Sc₂Pt₂Al₃Si in Cm by DFT (r2SCAN) -> states at the Fermi level 0.24 per eV per atom
BaPd₂Si in Pmmn by DFT (r2SCAN) -> states at the Fermi level 0.37 per eV per atom
ScHf₅N₃ in C2/m by DFT (r2SCAN) -> states at the Fermi level 0.37 per eV per atom
VRu₂Pt in P4/mmm by DFT (r2SCAN) -> states at the Fermi level 0.78 per eV per atom
ScRh₂Sb₂ in Pmmn by DFT (r2SCAN) -> states at the Fermi level 0.50 per eV per atom
LaNi₅Si₂ in Immm by DFT (r2SCAN) -> states at the Fermi level 0.51 per eV per atom
Sc2AgAl in Fm-3m by DFT (r2SCAN) -> states at the Fermi level 0.58 per eV per atom
PdCuZn in I4mm by DFT (r2SCAN) -> states at the Fermi level 0.36 per eV per atom
Mg4PtAu3 in P4/mmm by DFT (r2SCAN) -> states at the Fermi level 0.27 per eV per atom
YFeBN in P4/nmm by DFT (r2SCAN) -> states at the Fermi level 0.40 per eV per atom
Sc₄PtIn₃ in P4/mmm by DFT (r2SCAN) -> states at the Fermi level 0.65 per eV per atom
Sr2Ge2Sb in P4/mbm by r²SCAN+rVV10 -> states at the Fermi level 0.25 per eV per atom
La5S7 in C2/m by r²SCAN+rVV10 -> states at the Fermi level 0.15 per eV per atom
Cu₂PtSe₄ in Imma by DFT (r2SCAN) -> states at the Fermi level 0.49 per eV per atom
Ca₂CoIr₃ in R3̄m by DFT (r2SCAN) -> states at the Fermi level 0.74 per eV per atom
VNi₉Al₂ in P4/mmm by DFT (r2SCAN) -> states at the Fermi level 0.50 per eV per atom
Fe3Rh4Ga in P4/mmm by DFT (r2SCAN) -> states at the Fermi level 0.64 per eV per atom
Ba₂MgIn₂Sb₄ in C2/m by r²SCAN+rVV10 -> states at the Fermi level 0.22 per eV per atom
MgZr8 in I4/mmm by DFT (r2SCAN) -> states at the Fermi level 0.99 per eV per atom
Fe₂IrPd in Pmmm by DFT (r2SCAN) -> states at the Fermi level 0.56 per eV per atom
La₂FeNiSi₄ in Amm2 by DFT (r2SCAN) -> states at the Fermi level 0.54 per eV per atom
La₅In₂ in C2/c by DFT (r2SCAN) -> states at the Fermi level 1.04 per eV per atom
Ca2RuPt3Si4 in P-4m2 by DFT (r2SCAN) -> states at the Fermi level 0.39 per eV per atom
RuRh2Pt in I-4m2 by DFT (r2SCAN) -> states at the Fermi level 1.15 per eV per atom
MoCo₂Rh in Cmcm by DFT (r2SCAN) -> states at the Fermi level 0.54 per eV per atom
Sr₃MgSn₃ in C2/m by DFT (r2SCAN) -> states at the Fermi level 0.23 per eV per atom
Ag₃RuO₃F₃ in R3 by DFT (r2SCAN) -> states at the Fermi level 0.40 per eV per atom
La₅YMg₆ in Cmmm by DFT (r2SCAN) -> states at the Fermi level 1.00 per eV per atom
Ba₃TiTa₂O₉ in P1̄ by r²SCAN+U -> states at the Fermi level 0.035 per eV per atom
BaCo₈P₄ in I4/m by DFT (r2SCAN) -> states at the Fermi level 0.63 per eV per atom
Y₂CrAgC in P4/mmm by DFT (r2SCAN) -> states at the Fermi level 0.36 per eV per atom
La₈Rh₅Ag in I4̄ by DFT (r2SCAN) -> states at the Fermi level 0.28 per eV per atom